Calculated properties

Task: estimate the r2SCAN+rVV10 result for TeO3 (Im-3, #204).
Answer: net magnetic moment 0.00 μB/formula unit

Task: estimate the r2SCAN+rVV10 result for NbF4 (I4/mmm, #139).
Answer: net magnetic moment 0.00 μB/formula unit

Q: What does HSEsol give for TlBa6Bi5Cl30 (P-1)?
A: The net magnetic moment is 0.00 μB/formula unit.

Q: What does r²SCAN give for V2Cr3NaSe8 (C2/m, #12)?
A: The net magnetic moment is 13.00 μB/formula unit.

Q: What does r²SCAN give for AlGaO3 (R3c, #161)?
A: The net magnetic moment is 0.00 μB/formula unit.

Q: What does PBE give for FeMgO2 (Pmmm, #47)?
A: The net magnetic moment is 0.00 μB/formula unit.

Q: What does r2SCAN+U+rVV10 give for NiMn2Cl6 (Pnnm)?
A: The net magnetic moment is 0.00 μB/formula unit.

Q: What does r²SCAN give for Zn4Li3SbS8 (P-4, #81)?
A: The net magnetic moment is 0.00 μB/formula unit.

Q: What does r2SCAN+rVV10 give for SrNiTeO6 (P312)?
A: The net magnetic moment is 0.00 μB/formula unit.

Q: What does r2SCANh give for Ga7MnAg8O8S8 (P1, #1)?
A: The net magnetic moment is 4.00 μB/formula unit.

Task: estimate the r²SCAN result for PrRhGe (Pnma) (remark: 4f moments left out).
Answer: net magnetic moment 0.00 μB/formula unit

Q: What does r²SCAN give for CoBi2TiO6 (C2/c)?
A: The net magnetic moment is 0.00 μB/formula unit.

Q: What does r²SCAN give for CoTaAs2 (P6_3/mmc, #194)?
A: The net magnetic moment is 0.00 μB/formula unit.

Task: estimate the r2SCAN+rVV10 result for NiMo6Te6 (C2/m).
Answer: net magnetic moment 0.00 μB/formula unit

Task: estimate the rVV10 result for Ta2Re2S3Te5 (P3m1) (remark: doubtful: a missing or small moment may come from starting with too little spin, or none).
Answer: net magnetic moment 0.13 μB/formula unit

Q: What does r²SCAN give for Zr3Er4O12 (P-1, #2) (remark: 4f moments left out)?
A: The net magnetic moment is 0.00 μB/formula unit.

Task: estimate the revTPSS result for B2 PtSc (Pm-3m, #221).
Answer: net magnetic moment 0.00 μB/formula unit

Q: What does HSE06 give for gamma-Ca2SiO4 (Pnma, #62)?
A: The net magnetic moment is 0.00 μB/formula unit.

Task: estimate the r²SCAN result for IrLaGe3 (I4mm, #107).
Answer: net magnetic moment 0.00 μB/formula unit

Q: What does r²SCAN give for Ir2CaSr3O9 (P2_1/c, #14)?
A: The net magnetic moment is 4.00 μB/formula unit.

Task: estimate the r2SCAN+rVV10 result for BiSb3Te6 (R3m, #160).
Answer: net magnetic moment 0.00 μB/formula unit

Q: What does r²SCAN give for cubic antiperovskite Ca3PN?
A: The net magnetic moment is 0.00 μB/formula unit.

Q: What does r²SCAN give for Y2MoN4 (P21)?
A: The net magnetic moment is 0.00 μB/formula unit.

Task: estimate the HSE06 result for TlFeO3 (R-3, #148).
Answer: net magnetic moment 0.04 μB/formula unit